Computed values

## Zn5S2Se2Te in R3m, +1.5% biaxial strain in the (10-10) plane
MACE-MPA-0 (machine-learned potential) results
lowest optical phonon frequency at Γ (imaginary shown as negative): 32.94 cm-1

## NiV2SbPo in P-6m2
r²SCAN results
formation energy: -0.11 eV per atom